{"formula": "CdAl₂SeTe₃", "sg": "P1", "xc": "r²SCAN", "unit cell volume [Å³]": 219.3, "number of atoms in the cell": 7, "volume per atom [Å³]": 31.33}
{"formula": "In₂AlN₃", "sg": "I4̄m2", "xc": "r2SCAN+rVV10", "conventional cell volume (Z = 2) [Å³]": 163.0, "volume per atom [Å³]": 13.58}
{"formula": "Ag3SbS3", "sg": "R3", "xc": "r2SCAN+rVV10", "volume of the conventional unit cell (hexagonal axes, 21 atoms) [Å³]": 525.0}
{"formula": "Li₂ZnNi₃O₈", "sg": "P2₁3", "xc": "r²SCAN", "volume of the conventional unit cell [Å³]": 516.3, "number of atoms in the cell": 56}
{"formula": "TlNdO₃", "sg": "R3̄", "xc": "HSE06+D3", "unit cell volume (hexagonal axes, Z = 6) [Å³]": 449.1}
{"formula": "H2HfTeO6", "sg": "R-3", "xc": "r²SCAN", "unit cell volume (hexagonal axes) [Å³]": 270.1, "number of formula units Z": 3, "volume per atom [Å³]": 9.004}
{"formula": "BaAcH₃", "sg": "P3m1", "xc": "r²SCAN", "cell volume V [Å³]": 103.2, "number of atoms in the cell": 5}
{"formula": "Hf₃NiPd₃As₄", "sg": "Pm", "xc": "r²SCAN", "volume of the conventional unit cell (Z = 1) [Å³]": 192.3, "volume per atom [Å³]": 17.48}